DFT results

DFT (r2SCAN) run on trigonal C₂Sc₂Y (P-3m1) finished: density of states N(E) averaged over approximately E_F ± 0.4 eV = 0.408 states/eV per atom, maximum zone-centre vibrational frequency of the computational cell = 595.4 cm⁻¹, mixing energy relative to Y₃C₂ and Sc₃C₂ in the P-3m1 structure = 37.65 meV atom⁻¹